ScNbO4 [Cmmm, #65] | r2SCAN meta-GGA | rigidity modulus 97.9 GPa | Young's modulus (Y) 253 GPa | Poisson's ratio 0.29 | mass per unit volume 4.71 g/cm³ | bulk modulus B 196 GPa | universal anisotropic index 2.1